Calculated properties

iron rhodium oxide FeRhO3 (R3c), gap: own, wavelength: 589, thickness: 500 by r2SCAN+U with independent particles and r2SCAN+U's gap, at long wavelengths => independent-particle refractive index in the long-wavelength limit 3.13, Δn(ω→0) in the IPA 0.036
niobium vanadium oxide Nb3V3O8 (P2_1/m), gap: HSE06, wavelength: 1550, thickness: 500 by r2SCAN+U with independent particles and HSE06's gap, at long wavelengths => independent-particle refractive index in the long-wavelength limit 3.00, Δn(ω→0) in the IPA 0.916
hafnium oxide HfO2 (Pnma), gap: HSE06, wavelength: 589, thickness: 500 by r2SCAN with independent particles and HSE06's gap, at long wavelengths => independent-particle refractive index in the long-wavelength limit 1.92, Δn(ω→0) in the IPA 0.162 [experiment: HfO2 (phase not stated): refractive index = 1.95 (infrared)]
TiWMoO8 (P21), gap: HSE06, wavelength: 589, thickness: 500 by r2SCAN+rVV10 with independent particles and HSE06's gap, at long wavelengths => independent-particle refractive index in the long-wavelength limit 2.43, Δn(ω→0) in the IPA 0.182